Simulation summary

We ran r2SCAN meta-GGA on Ge₂SnS₂Se (#8) (remark: doubtful: it relaxed to a cell whose proportions differ from the given one's by over 8%) and found that its unit cell volume (12 atoms) is 285.6 Å³ and its volume per atom is 23.80 Å³.
When NiAl (C2/m) is calculated with r2SCAN meta-GGA, the unit cell volume (Z = 4) is 95.52 Å³.
We ran r2SCAN meta-GGA on La2ScFeO6 (R-3) and found that its unit cell volume (hexagonal axes, Z = 3) is 382.2 Å³.
When InMgSr₄Ba₂ (#99) is calculated with r2SCAN meta-GGA, the unit cell volume is 384.8 Å³ and the number of atoms in the cell is 8.
When Y3In3SnTe7 (R3) is calculated with r2SCAN meta-GGA, the unit cell volume (hexagonal axes, 42 atoms) is 1416 Å³.
When TiZr₄ScSi₄ (#83) is calculated with PET-OMat-S (machine-learned potential), the unit cell volume is 182.9 Å³ and the number of formula units Z is 1.
When CuSrSb (#194) is calculated with r2SCAN meta-GGA, the unit cell volume (Z = 2) is 156.7 Å³.
We ran DFT (PBEsol) on BiCe₂O₂ (#139) and found that its unit cell volume is 201.6 Å³, its number of atoms in the cell is 10 and its volume per atom is 20.16 Å³.